Crystal & Symmetry & Theory & Density ρ [g/cc] & Decomposition energy (negative if stable) [meV/atom] \\
\hline
Cr7V3O16 & P1, no. 1 & r2SCAN+U & 4.97 & 38 \\